{"formula": "Ag2HgSiSe2S2", "sg": "Fmm2", "xc": "r2SCAN", "unit cell volume [Å³]": 772.2, "number of formula units Z": 4}
{"formula": "hexagonal silicon carbide", "sg": "P6₃/mmc, hexagonal", "xc": "MACE-MPA-0 (machine-learned potential)", "volume of the unit cell [Å³]": 36.25, "number of atoms in the cell": 4, "volume per atom [Å³]": 9.062}
{"formula": "orthorhombic Sr₂Cu₂O₅", "sg": "Pbam, orthorhombic", "xc": "HSEsol", "unit cell volume [Å³]": 214.2, "number of formula units Z": 2}
{"formula": "tetragonal LiKSO₄", "sg": "I4̄, tetragonal", "xc": "B1WC", "volume of the unit cell [Å³]": 219.0, "number of atoms in the cell": 14}
{"formula": "orthorhombic HfSi₂C₃", "sg": "Pmm2, orthorhombic", "xc": "r2SCAN", "volume of the unit cell (12 atoms) [Å³]": 145.1}
{"formula": "yellow-phase CsSnI3", "sg": "Pnma", "xc": "optB88-vdW", "volume of the unit cell (Z = 4) [Å³]": 880.8, "volume per atom [Å³]": 44.04}
{"formula": "rhombohedral Nb₄N₃", "sg": "R3̄m, rhombohedral", "xc": "r2SCAN", "cell volume (hexagonal axes) [Å³]": 251.8, "number of atoms in the cell": 21, "volume per atom [Å³]": 11.99}
{"formula": "orthorhombic Zr₃VTi₄Si₈", "sg": "Pmm2, orthorhombic", "xc": "MACE-MPA-0 (machine-learned potential)", "cell volume (Z = 1) [Å³]": 252.0}